First-principles data

zinc blende CdSe by DFT-LDA → volume of the conventional unit cell (8 atoms) 220.2 Å³
BiSbNb2O8 [P-1] by r2SCAN meta-GGA → unit cell volume (Z = 2) 333.1 Å³
Ti4CN3 [Cmmm] by DFT-LDA → volume of the conventional unit cell (16 atoms) 148.8 Å³
tetragonal CeC2 [I4/mmm] by DFT (PBEsol) → volume of the conventional unit cell (6 atoms) 85.98 Å³
LuB6 [Pm-3m] by BLYP → volume of the conventional unit cell (7 atoms) 69.09 Å³
In2BaTe4 [P4/nbm] by PET-OMAD-S (machine-learned potential) → cell volume 508.4 Å³, number of atoms in the cell 14
Cu4ScP2 [P42/mnm] by r2SCAN meta-GGA → cell volume V (Z = 2) 185.5 Å³
Sn2BaO3 [Imma] by DFT (PBEsol) → volume of the unit cell (24 atoms) 505.5 Å³, volume per atom 21.06 Å³